| Formula | Symmetry | Functional | Result |
|---|---|---|---|
| SrAl2SnO6 | R3 | HSE06 hybrid DFT | unit cell volume (hexagonal axes, Z = 3) 318.7 Å³; volume per atom 10.62 Å³ |
| HfRhPdCu | F-43m | r2SCAN meta-GGA | unit cell volume (Z = 4) 241.8 Å³; volume per atom 15.11 Å³ |
| CdHg3Se4 | R3m, #160 | SevenNet-l3i5 (machine-learned potential) | volume of the conventional unit cell (hexagonal axes) 736.2 Å³; number of formula units Z 3 |
| Hf3Bi2Sb | Cmcm, #63 | optB86b-vdW | cell volume (Z = 4) 569.3 Å³ |
| YSc3As4 | Cmmm, #65 | DFT (PBEsol) | unit cell volume 333.7 Å³; number of formula units Z 2 |
| HfScB4 | P6/mmm, #191 | r2SCAN meta-GGA | volume of the conventional unit cell (Z = 1) 59.78 Å³ |
| BiSnTe4 | P-3m1 | r2SCAN meta-GGA | unit cell volume 415.2 Å³; number of atoms in the cell 12 |
| MgMn2F6 | R-3 | DFT (PBEsol) | unit-cell volume (hexagonal axes, 27 atoms) 411.6 Å³ |
| BaPtSn3 | I4mm | HSE06 hybrid DFT | conventional cell volume 269.1 Å³; number of atoms in the cell 10 |
| CuAgIn2S3Te | Cm, #8 | DFT (PBEsol) | conventional cell volume (16 atoms) 387.3 Å³ |
| monoclinic dinitrogen tetroxide | - | rev-vdW-DF2 | cell volume (12 atoms) 160.1 Å³ |
| La3Ni2 | R-3, #148 | DFT (PBEsol) | unit-cell volume (hexagonal axes, 45 atoms) 1082 Å³ |